Calculated properties

compound  symmetry  functional  result
Ti-Re-Ga compound Ti5Re4Ga  P4/mmm  DFT (r2SCAN)  ωp 4.77 eV; Fermi velocity vF (rms) 4.65 ×10⁵ m/s; ρ·λ 11.1 ×10⁻¹⁶ Ω m²; lowest plasma frequency ωp 2.68 eV; Drude plasma energy (maximum over directions) 5.52 eV; best-axis ρλ 8.28 ×10⁻¹⁶ Ω m²
B2 ScCd  -  DFT (r2SCAN)  ωp 4.41 eV; Fermi velocity vF (rms) 4.51 ×10⁵ m/s; ρ·λ 11.8 ×10⁻¹⁶ Ω m²
titanium iron boride TiFe2B4  Immm  DFT (r2SCAN)  ωp 3.80 eV; Fermi velocity vF (rms) 3.74 ×10⁵ m/s; ρ·λ 13.5 ×10⁻¹⁶ Ω m²; lowest plasma frequency ωp 3.61 eV; Drude plasma energy (maximum over directions) 4.11 eV; best-axis ρλ 11.4 ×10⁻¹⁶ Ω m²
vanadium chromium boride VCrB3  Cmcm  DFT (r2SCAN)  ωp 2.52 eV; Fermi velocity vF (rms) 2.51 ×10⁵ m/s; ρ·λ 21.5 ×10⁻¹⁶ Ω m²; lowest plasma frequency ωp 2.20 eV; Drude plasma energy (maximum over directions) 2.67 eV; best-axis ρλ 19.1 ×10⁻¹⁶ Ω m²
Zr4AuGaN2  P-6m2  DFT (r2SCAN)  ωp 3.52 eV; Fermi velocity vF (rms) 4.48 ×10⁵ m/s; ρ·λ 18.9 ×10⁻¹⁶ Ω m²; lowest plasma frequency ωp 2.14 eV; Drude plasma energy (maximum over directions) 4.03 eV; best-axis ρλ 14.9 ×10⁻¹⁶ Ω m²
Fe-Rh-Pd compound Fe2Rh6Pd  C2/m  DFT (r2SCAN)  ωp 2.71 eV; Fermi velocity vF (rms) 1.95 ×10⁵ m/s; ρ·λ 14.3 ×10⁻¹⁶ Ω m²; lowest plasma frequency ωp 2.44 eV; Drude plasma energy (maximum over directions) 3.03 eV; best-axis ρλ 11.5 ×10⁻¹⁶ Ω m²
strontium silver silicide Sr2AgSi3  Fmmm  DFT (r2SCAN)  ωp 1.54 eV; Fermi velocity vF (rms) 4.25 ×10⁵ m/s; ρ·λ 90.1 ×10⁻¹⁶ Ω m²; lowest plasma frequency ωp 1.21 eV; Drude plasma energy (maximum over directions) 1.90 eV; best-axis ρλ 62.0 ×10⁻¹⁶ Ω m²
La-Ru-Sn compound LaRuSn2  Cmcm  DFT (r2SCAN)  ωp 4.04 eV; Fermi velocity vF (rms) 4.59 ×10⁵ m/s; ρ·λ 14.8 ×10⁻¹⁶ Ω m²; lowest plasma frequency ωp 2.66 eV; Drude plasma energy (maximum over directions) 4.71 eV; best-axis ρλ 11.2 ×10⁻¹⁶ Ω m²
Zr2TiNi2Pd2As4  Pm  DFT (r2SCAN)  ωp 0.97 eV; Fermi velocity vF (rms) 2.18 ×10⁵ m/s; ρ·λ 125 ×10⁻¹⁶ Ω m²; lowest plasma frequency ωp 0.78 eV; Drude plasma energy (maximum over directions) 1.06 eV; best-axis ρλ 106 ×10⁻¹⁶ Ω m²
Mg-Ag compound Mg2Ag5  C2/c  DFT (r2SCAN)  ωp 7.16 eV; Fermi velocity vF (rms) 11.4 ×10⁵ m/s; ρ·λ 11.5 ×10⁻¹⁶ Ω m²; lowest plasma frequency ωp 6.13 eV; Drude plasma energy (maximum over directions) 7.79 eV; best-axis ρλ 9.88 ×10⁻¹⁶ Ω m²
La-Ni-In compound LaNi4In  F-43m  DFT (r2SCAN)  ωp 2.16 eV; Fermi velocity vF (rms) 2.32 ×10⁵ m/s; ρ·λ 25.3 ×10⁻¹⁶ Ω m²
Sc-Zr-Ga compound Sc4ZrGa5  P4/mmm  DFT (r2SCAN)  ωp 4.19 eV; Fermi velocity vF (rms) 4.53 ×10⁵ m/s; ρ·λ 15.3 ×10⁻¹⁶ Ω m²; lowest plasma frequency ωp 3.12 eV; Drude plasma energy (maximum over directions) 4.63 eV; best-axis ρλ 12.4 ×10⁻¹⁶ Ω m²